Computed values

## Na3NpO4(OH)2·2H2O (space group P2_1/c, no. 14)
r2SCAN results
net magnetic moment: 0.00 μB/formula unit

## Al6Zr (space group Cmmm, no. 65)
PBEsol results
magnetic moment: 0.00 μB per formula unit

## FeIrPd2 (space group Fm-3m, no. 225)
rSCAN results
remark: another spin order may be lower
total spin moment: 3.82 μB per formula unit

## CsAlF4 (space group I41/a)
r2SCAN results
total magnetic moment per formula unit: 0.00 μB

## TlBaCoF6 (space group F-43m)
r²SCAN+U results
net magnetic moment: 0.00 μB/formula unit

## B16CeIn9O48Sc6 (space group R-3, no. 148)
HSE06 results
remark: the magnetic order is undecided
magnetic moment: 1.00 μB/formula unit

## Ca2Ge4MnRh3 (space group P-4m2, no. 115)
r2SCAN results
magnetic moment: 0.00 μB per formula unit

## B6Mn5 (space group Cmmm, no. 65)
r2SCAN results
total spin moment: 11.30 μB per formula unit

## low-temperature phase BiMn (space group P6_3/mmc, no. 194)
optB88-vdW results
net magnetic moment: 3.42 μB per formula unit

## CoCuPt8 (space group Cmmm)
LDA results
remark: another spin order may be lower
magnetic moment: 2.63 μB per formula unit

## MgMnTe2 (space group P-3m1)
r²SCAN+rVV10 results
net moment per formula unit: 0.00 μB

## Fe2Ni2Ru (space group R-3m, no. 166)
PBEsol results
remark: another spin order may be lower
magnetic moment per formula unit: 5.27 μB

## BaO2Zn (space group P3_121, no. 152)
r2SCAN results
net magnetic moment: 0.00 μB per formula unit

## O5Ti2Zn2 (space group Pm, no. 6)
r²SCAN+U results
total magnetic moment: 0.05 μB per formula unit

## Cl2Mn (space group Cmc2_1, no. 36)
r²SCAN+rVV10 results
total spin moment per formula unit: 0.00 μB

## Mg7Mo16NiO32 (space group C2, no. 5)
r²SCAN+U results
net magnetic moment: 2.00 μB/formula unit

## Mo5N4 (space group Cm)
r2SCAN results
M_tot per f.u.: 0.00 μB

## AgSr3 (space group Cmcm, no. 63)
r2SCAN results
remark: the magnetic order is undecided
net moment per formula unit: 0.14 μB

## AgPbSbTe3 (space group Imm2, no. 44)
r²SCAN+rVV10 results
magnetic moment: 0.00 μB/formula unit

## CrFe2O12P3 (space group R-3c, no. 167)
r²SCAN+U results
total magnetic moment: 0.00 μB/formula unit

## NbO5Ta (space group Cc, no. 9)
r²SCANh results
net moment per formula unit: 0.00 μB

## Ta7PdSe (space group P4/nmm)
rev-vdW-DF2 results
magnetic moment: 0.00 μB per formula unit

## MnVZr2 (space group R-3m, no. 166)
v2-sregTM results
total spin moment: 0.00 μB per formula unit

## GeO4Ti (space group Cmmm, no. 65)
r2SCAN results
M_tot per f.u.: 0.00 μB

## NaO8S2Tm (space group P2_1/m, no. 11)
HSE06 results
remark: other calculations of this phase find no net moment
net magnetic moment: 2.00 μB/formula unit

## Fe7Mn (space group Im-3m, no. 229)
r2SCAN results
magnetic moment: 22.2 μB per formula unit

## Ru4Sc3W (space group P4/mmm, no. 123)
r2SCAN results
total spin moment per formula unit: 0.00 μB

## O2Sc2Se11Ta4 (space group P-3m1, no. 164)
r²SCAN+rVV10 results
remark: the magnetic order is undecided
magnetic moment per formula unit: 1.55 μB

## NbO4V (space group Cmm2, no. 35)
PBEsol results
remark: other calculations of this phase find no net moment
net moment: 1.81 μB/formula unit

## NSnYb3 (space group Pm-3m, no. 221)
r2SCAN results
magnetic moment: 0.00 μB per formula unit

## langbeinite-type Cs2Mg2O12W3
r²SCAN+rVV10 results
magnetic moment: 0.00 μB per formula unit

## Ac2NpRb2S6 (space group C2/m, no. 12)
r²SCAN+rVV10 results
total magnetic moment: 3.00 μB per formula unit